Simulation summary

According to DFT (PBE), SrAuBi (P63mc, hexagonal) has a magnetic moment of 0.00 μB/formula unit.
According to r2SCAN+rVV10, KIn3S4 (R-3m, rhombohedral) has a total magnetic moment per formula unit of 0.00 μB.
At the r2SCAN meta-GGA level, NaSbTe2 (C2/c, monoclinic) shows a magnetic moment of 0.00 μB/formula unit.
At the r2SCAN meta-GGA level, LiCu4FeO8 (F-43m, cubic) shows a net magnetic moment per formula unit of 3.00 μB.
According to r2SCAN+rVV10, BaSi2O2N2 (Pbcn, orthorhombic) has a net moment per formula unit of 0.00 μB.
At the r2SCAN meta-GGA level, Ag4MgCdGe2Te8 (P-4, tetragonal) shows a net magnetic moment of 0.00 μB per formula unit.
According to DFT (PBE), Li2GaAlS4 (Pc, monoclinic) has a total spin moment of 0.00 μB/formula unit.
According to r2SCAN meta-GGA, Na8Cd3S7 (R3, rhombohedral) has a net magnetic moment per formula unit of 0.00 μB.
According to MS0, CrAu4 (C2/m, monoclinic) has a magnetic moment per formula unit of 0.00 μB.
According to r2SCAN meta-GGA, Ba2AgUO6 (I4/m, tetragonal) has a total spin moment per formula unit of 0.00 μB.
At the r2SCAN+rVV10 level, Mo3Si4O8S6 (P-62m) shows a total spin moment of 0.00 μB per formula unit.
According to r2SCANh, Ra2LaNbO6 (C2/m) has a total spin moment per formula unit of 0.00 μB.
According to DFT (PBE), K2Te (Fm-3m, cubic) has a magnetic moment of 0.00 μB per formula unit.
At the DFT (PBE) level, Mn2PtNi (Cmmm, orthorhombic) (remark: another spin order may be lower) shows a magnetic moment of 8.60 μB/formula unit.
At the r2SCAN meta-GGA level, PbInS2 (R-3m, rhombohedral) shows a total spin moment per formula unit of 0.00 μB.
According to r2SCAN+rVV10, Pd7Fe (Fm-3m, cubic) has a magnetic moment per formula unit of 6.10 μB.
According to TPSS, SrMnSbF (P4/nmm, tetragonal) has a total spin moment per formula unit of 0.00 μB.
According to r2SCAN+rVV10, Mn4Se3S (P-6m2, hexagonal) has a total magnetic moment of 0.00 μB per formula unit.
At the r2SCAN meta-GGA level, IrNi5 (Amm2, orthorhombic) shows a net magnetic moment of 4.55 μB per formula unit.
At the r2SCAN meta-GGA level, Sr2TiGaN (P4/mmm, tetragonal) (remark: another spin order may be lower) shows a total spin moment of 1.10 μB/formula unit.
At the r2SCAN+rVV10 level, Al2PBr3 (P21/m, monoclinic) shows a total magnetic moment per formula unit of 0.00 μB.
At the r2SCAN+U+rVV10 level, AgFeBrCl3 (P1) shows a magnetic moment of 0.00 μB/formula unit.
At the r2SCAN meta-GGA level, CuAlTeO6 (P42nm, tetragonal) shows a magnetic moment per formula unit of 0.00 μB.
According to PBE+U, K2B4MnO9 (C2, monoclinic) (remark: another spin order may be lower) has a magnetic moment of 2.99 μB/formula unit.